Computed values

CaSO2 [Aea2] / HSE / unit cell volume (16 atoms): 230.5 Å³ / volume per atom: 14.41 Å³
Ca4 Mg1 O6 Zn1 [C2/m] / rigid-ion Morse (force field) / unit cell volume (24 atoms): 291.5 Å³
Mo1 Te4 W1 [Pmn2_1] / PBE+D3(BJ) / unit cell volume: 294.1 Å³ / number of formula units Z: 2
Al1 Se3 Ti1 [C2/m] / r²SCAN+rVV10 / unit cell volume: 460.4 Å³ / number of atoms in the cell: 20
Mn1 Te2 [Pnnm] / r²SCAN / unit cell volume (Z = 2): 171.7 Å³ / volume per atom: 28.61 Å³
Ag1 Al4 Ba4 O15 Y3 [Cmc2_1] / r²SCAN / unit cell volume: 1499 Å³ / number of formula units Z: 4
Mg1 Mo2 O7 [P2_1/c] / r²SCAN / unit cell volume: 632.8 Å³ / number of formula units Z: 4
As2 Be5 Ge1 Se4 [P-4m2] / r²SCAN+rVV10 / unit cell volume (12 atoms): 215.3 Å³
rhombohedral Al4C3 / PET-MAD-S 1.6 (machine-learned potential) / unit cell volume (hexagonal axes, Z = 3): 242.1 Å³
Sb1 Sc4 Te4 [I4/m] / r²SCAN / unit cell volume: 505.7 Å³ / number of formula units Z: 2 / volume per atom: 28.10 Å³
InAl2F9 [P4/mmm] / GGA-PBEsol / unit cell volume: 167.5 Å³ / number of atoms in the cell: 12
Hf1 N4 Sn1 Zn2 [Pc] / GGA-PBE / unit cell volume (Z = 2): 221.3 Å³
B2 VRu [Pm-3m] / optB88-vdW / unit cell volume: 27.30 Å³ / number of atoms in the cell: 2 / volume per atom: 13.65 Å³
Br1 Cl3 Zn2 [P3m1] / PBE+D3(BJ) / unit cell volume: 133.6 Å³ / number of formula units Z: 1
TbPtGe2 [Immm] / GGA-PBE / unit cell volume (32 atoms): 632.0 Å³
As4 Nb1 Se4 Ta3 [C2] / HSE / unit cell volume (24 atoms): 446.7 Å³ / volume per atom: 18.61 Å³